Simulation summary

Experiment gives Ag3PO4 (cubic, P-43n) a formation enthalpy of -1.28 eV/atom (298 K). With MACE-MPA-0 (machine-learned potential), we obtain for Ag3PO4 [P-43m] a formation enthalpy of -1.2 eV atom⁻¹.
Calculations on cubic vanadium zinc antimonide V6ZnSb [#200] with DFT (r2SCAN) yield a theoretical band gap of 0.0 eV.
With HSE06+SOC, we obtain for electrons in tetragonal Ba2Sr2P2O [#139] a maximum S²σ/τ at 300 K of 2.8 ×10¹⁰ W/(m K² s), a maximum S²σ/τ at 600 K of 7.4 ×10¹⁰ W/(m K² s) and a maximum S²σ/τ at 900 K of 13 ×10¹⁰ W/(m K² s).
When unstrained KNbO3 (Amm2) is measured, the electronic permittivity is 4.69 and the refractive index is 2.3. Calculations on rhombohedral potassium niobate (under +3% shear between [11-20] and [1-100]) with DFT (r2SCAN) yield a lowest optical-branch frequency at the BZ center (negative for an imaginary mode) of 173.6 cm⁻¹, an ε∞ (isotropic average) of 4.876 and an orientationally averaged refractive index in the long-wavelength limit of 2.208.
Calculations on KNa2IrCl6 [R3] with r²SCAN+rVV10 shifted to the HSE06 gap yield an optical absorption edge at 1 μm⁻¹ (direct transitions only) of 3.85 eV, a theoretical absorption onset relative to the band gap of 0.04 eV, an optical absorption edge at 10 μm⁻¹ (direct transitions only) of 4.01 eV, a direct contribution to the absorption coefficient at 589 nm of 0.00 per μm and a limiting efficiency of a 0.5-micrometre-thick solar cell based on the direct absorption spectrum of 0.2 %.
With r²SCAN+rVV10, we obtain for rhombohedral MgTiO3 (01-12) grown on cubic SiGe (110) a work of separation W_sep of 1.15 J/m^2, a smallest cross-interface atomic separation of 1.67 Å and an interfacial dipole energy of -1.65 eV.
With r²SCAN+rVV10, we obtain for orthorhombic yttrium aluminum selenide Y6AlSe4 [#63] a per-atom electron population of the occupied Y(4d) states of 2.1, a barycentre of the filled part of the Y 4d band referenced to the Fermi energy of -2.74 eV, a per-atom electron population of the occupied Al(3p) states of 2.5, a barycentre of the filled part of the Al 3p band referenced to the Fermi energy of -1.59 eV, a per-atom electron population of the occupied Se(4p) states of 4.6 and a barycentre of the filled part of the Se 4p band referenced to the Fermi energy of -4.95 eV.
With r²SCAN+rVV10, we obtain for amorphous Te0.51Ge0.49 (remark: a learned potential made the glass) a density ρ of 5.524 g/cm³, a Young's modulus E of 29.996 GPa, an average CN of 2.988, a mean bond length ⟨d⟩ of 2.698 Å and a formation energy per atom of 0.065 eV atom⁻¹.
With DFT (r2SCAN), we obtain for tetragonal InGeSbO6 [#102] a Frohlich constant for electrons of 1.05, a conduction-band polaron binding energy of 78 meV, a conduction-band polaron mass of 0.27 m_e, a Fröhlich polaron coupling constant for holes of 2.78, a binding energy E_pol of a hole polaron of 214 meV and a hole polaron effective mass of 2.9 m_e.
Calculations on tetragonal intermetallic ScHfIn [#107] with DFT (r2SCAN) yield an atomic volume of 22 Å^3/atom.
With r²SCAN+rVV10, we obtain for tetragonal mercury cadmium selenide HgCdSe2 [#113] a rigidity modulus of 14 GPa and an elastic modulus of 36 GPa.
Calculations on largely disordered AuHf on a-Al2O3, with 7 interfacial O atoms per nm² with DFT (r2SCAN) (remark: a learned potential made the glass; this method failed its lab check) yield an effective gate work function φm,eff of 3.993 eV.
With DFT (r2SCAN), we obtain for rhombohedral La2TeF4 [#166] a max. polar LO freq. of 421 cm⁻¹.
With DFT (r2SCAN), we obtain for rhombohedral zirconium titanium carbide ZrTi2C2 [#166] an interband ε2 at 0.5 eV of 31, an interband ε2 at 0.75 eV of 42, an interband ε2 at 1 eV of 20, an interband ε2 at 1.25 eV of 19, an interband ε2 at 1.5 eV of 20 and an interband ε2 at 2 eV of 15.
Calculations on NiTeSe2 [P21] with r²SCAN+rVV10 yield a formation enthalpy of -0.1 eV atom⁻¹.
With r²SCAN+rVV10, we obtain for monoclinic thallium cerium plutonium sulfide Tl3CePu2S6 [#12] an electron DOS effective mass of 4.7 m_e, an effective density of states at the conduction band edge at 300 K of 2.5e+20 cm^-3, an energy offset of the next same-spin conduction band of 0.00 eV, an energy of the opposite-spin conduction band minimum above the CBM of 0.95 eV, a hole density-of-states effective mass of 16 m_e and a Nv at 300 K of 1.6e+21 cm^-3.
With DFT (r2SCAN), we obtain for monoclinic SrBiO(BO3) [#14] an average Bader volume of Sr of 17.5 Å^3, an average Bader volume of Bi of 19.7 Å^3, an average Bader volume of B of 1.6 Å^3 and an average Bader volume of O of 15.5 Å^3.
Calculations on CsRbNiH4 [I-4m2] with PET-OMat-S (machine-learned potential) yield a bulk modulus B0 of 13 GPa.
Calculations on hexagonal ZnO (10-10) grown on cubic ZrO2 (111) with r²SCAN+rVV10 with HSE06 band edges yield an Ev(ZnO) - Ev(ZrO2) of 0.429 eV and an Ec(ZnO) - Ec(ZrO2) of -2.04 eV.
Calculations on orthorhombic calcium gallium germanide Ca2GaGe [#38] with DFT (r2SCAN) yield a formation enthalpy of -0.7 eV atom⁻¹.
With DFT (r2SCAN), we obtain for BaSrGa6AlIn [Imm2] (-1% biaxial strain in the (010) plane) an atomic volume of 23 Å^3/atom.
Calculations on Fe substituting for Cd in orthorhombic Cd4SeS3 [#31] (4b position, fractional coordinates 0.24, 0.66, 0.98, optimal growth conditions for forming the defect) with r²SCAN+rVV10 with HSE06 band edges yield a ΔHf (EF = E_VBM + Eg/2) of 0.28 eV.
With DFT (r2SCAN), we obtain for cubic platinum gallium boride Pt6Ga2B [#225] a Fermi-level density of states of 0.49 per eV per atom.
Calculations on rhombohedral intermetallic Nb2Mn3Ni [#166] with DFT (r2SCAN) yield an unscreened plasma frequency of 1.69 eV, a vF,rms of 1.24 ×10⁵ m/s, an electrical resistivity times electron MFP of 23.9 ×10⁻¹⁶ Ω m², a lowest free-carrier plasma energy of 1.49 eV, a largest intraband plasma frequency of 2.04 eV and a product of bulk resistivity and mean free path (ρ0λ) along the optimal axis of 17.6 ×10⁻¹⁶ Ω m².
With DFT (r2SCAN), we obtain for tetragonal intermetallic Rh2AuAl [#123] an unscreened plasma frequency of 5.81 eV, a vF,rms of 5.29 ×10⁵ m/s, an electrical resistivity times electron MFP of 8.18 ×10⁻¹⁶ Ω m², a lowest free-carrier plasma energy of 4.20 eV, a largest intraband plasma frequency of 6.47 eV and a product of bulk resistivity and mean free path (ρ0λ) along the optimal axis of 6.63 ×10⁻¹⁶ Ω m².
Calculations on monoclinic intermetallic Au2AgPd2Zn2 [#12] with rev-vdW-DF2 (remark: doubtful: it includes the strain energy of another functional's geometry) yield a formation enthalpy of -0.3 eV atom⁻¹.
With hybrid DFT (HSE06), we obtain for Be substituting for Ga adjacent to antisite Ga on the Sb sublattice in zinc-blende gallium antimonide [#216] a pair binding energy (Be_Ga (q = -1) + Ga_Sb (q = -2) -> (Be_Ga–Ga_Sb) (q = -3), > 0 is attractive) of -0.90 eV.
Calculations on NaBaLaBr6 [P3] with DFT (r2SCAN) yield a lowest optical-branch frequency at the BZ center (negative for an imaginary mode) of 54.52 cm⁻¹.
Calculations on tavorite lithium manganese hydroxyphosphate with r²SCAN+U yield a per-atom electron population of the occupied O(2p) states of 5.1 and a VBM-referenced center of mass of the occupied O 2p partial DOS of -3.70 eV.
With r²SCAN+rVV10 shifted to the HSE06 gap, we obtain for orthorhombic cesium rubidium palladium sulfide CsRbPdS2 [#44] a refractive index along the a axis at 589 nm of 2.85, a refractive index for 589 nm light polarised parallel to the b-axis of 2.40 and a refractive index for 589 nm light polarised parallel to the c-axis of 2.06.
Calculations on β-cadmium diphosphide(101) [#96] (outermost layer CdP, subsurface P) with DFT (r2SCAN) yield a γ_surf of 0.7 J/m^2.
With DFT (r2SCAN), we obtain for tetragonal zirconium vanadium nickel phosphide Zr4VNi4P4 [#87] a magnitude of the V quadrupole coupling constant of 2.54 MHz, a highest zero-field quadrupole resonance frequency of the V nuclei of 0.544 MHz, an EFG Vzz (Ni) of 3.06 ×10²¹ V/m², a quadrupole asymmetry parameter for nickel of 0.05, a magnitude of the Ni quadrupole coupling constant of 12.0 MHz and a highest zero-field quadrupole resonance frequency of the Ni nuclei of 6.00 MHz.